crystal  space group  theory  remark  total magnetic moment per formula unit [μB]
TiBiSc₂O₆  R3, no. 146  r2SCAN  another spin order may be lower  1.0
lutetium phosphate  P6₂22, no. 180  r2SCAN  -  0.00
Y₅Cu₂Bi  I4/mcm, no. 140  r2SCAN  -  0.00
Cs3YV2O8  P-3m1  PBE+U  -  0.00
IrV3O9  C2/c  r2SCAN  -  0.00
CoMnO2  I-42d  r2SCAN+U  -  2.0
Ba₄InTaO₈  Cmmm, no. 65  HSE06  -  0.00
Co3NiCu3Hg  P-6m2  PBEsol  another spin order may be lower  4.99
AgCr(SO₄)₂  C2/m, no. 12  r2SCAN+rVV10  -  0.00
Cs₅AsS₄Cl₂  Amm2, no. 38  HSEsol  -  0.00
AlHTe  Pbca, no. 61  HSE06+D3  -  0.00
Ba2PdAmO6  Fm-3m  r2SCAN  -  5.0
MnAg₃S₄  I-42m, no. 121  WC  -  1.99
Ti₄CoGe₇  I-4m2, no. 119  PBE  -  0.00
Cu₄ZnW₅O₂₀  P1, no. 1  r2SCAN+U  -  0.00
Eu₂CdBi₂  Cmc2₁, no. 36  TASK  -  14.0